DFT results

formula & symmetry & system & method & result \\
\hline
3R-AgGaO$_2$ & - & - & GLLB-SC & m$_e$* 0.35 m_e \\
Nb$_3$Mo$_2$In$_2$B$_5$ & Cmcm, #63 & - & r2SCAN+rVV10 & ΔH$_f$ -0.59 eV atom⁻¹ \\
Cu$_6$ScO$_8$ & Fm$\bar{3}$m, #225 & - & DFT (r2SCAN) & optical dielectric constant (real part, 633 nm) 3.2; dielectric loss factor ε″ at 633 nm wavelength 3.4 \\
As$_2$O$_5$ & P2$_1$2$_1$2$_1$, #19 & T = 300 K & DFT (r2SCAN) & median v$_g$ (heat carriers, highest-κ direction) 2.6 km s⁻¹; median relaxation time τ of the heat carriers in the direction of maximum thermal conductivity 6.6 ps \\
Sr$_2$Ag(PO$_4$)$_2$ & C2/m, #12 & T = 300 K & DFT (r2SCAN) & phonon thermal conductivity 2.2 W m⁻¹ K⁻¹; monoisotopic lattice thermal conductivity 2.2 W m⁻¹ K⁻¹; κ$_{lat}$ (grain size 100 nm) 1.8 W m⁻¹ K⁻¹; lattice component of thermal diffusivity 1.1 mm²/s; constant-volume heat capacity 1.97 MJ/(m³ K); heat-capacity-weighted anharmonic phonon linewidth as a percentage of frequency 3.2 \\
BaTl$_2$MoWO$_8$ & R3m, #160 & - & SG4 & volume 17.9 A^3/atom \\
orthorhombic YF$_3$ & Pnma, #62 & Hf$_{\mathrm{Y}}$ defect & r2SCAN with HSE06 band edges & 0–0 transition energy for hole capture starting from charge state 0 7.93 eV; relaxation energy E$_{rel}$ (hole capture, initial charge 0) 1.73 eV; mean phonon energy ħω for hole capture at q = 0 49 meV; Huang–Rhys factor (lower bound) for hole capture in the 0 charge state 35.5; classical NMP hole-capture barrier (initial charge state 0) 5.55 eV; PL band maximum ħω_max for radiative capture of a VBM hole in charge state 0 6.20 eV \\
HgZn$_3$Se$_4$ & Pmn2$_1$, #31 & - & HSE06+SOC & intrinsic electrical conductivity divided by the relaxation time at 900 K 0.00020 ×10¹⁸ per Ω m s \\